Calculated properties

Calculations on HfVTi2N4 (space group No. 25) with OFR2 yield a cell volume V (8 atoms) of 77.90 Å³. With HSE06, we obtain for AgSnInSe3 (space group Cmcm) a cell volume V (24 atoms) of 630.1 Å³. With PET-OMat-S (machine-learned potential), we obtain for Ag5Ge (space group C2/m) a cell volume V of 214.2 Å³ and a number of formula units Z of 2. Calculations on Rb2Ti(BO3)2 (space group No. 166) with r²SCAN yield a cell volume V (hexagonal axes) of 425.0 Å³, a number of formula units Z of 3 and a volume per atom of 12.88 Å³.